PET-OMat-S (machine-learned potential) gives rhombohedral In2Ti2Al3Sb7 in R3m a conventional cell volume (hexagonal axes) of 1273 Å³ and a number of formula units Z of 3.
GGA-PBEsol gives Ni8Sn3 in C2/m a cell volume V of 280.2 Å³ and a number of atoms in the cell of 22.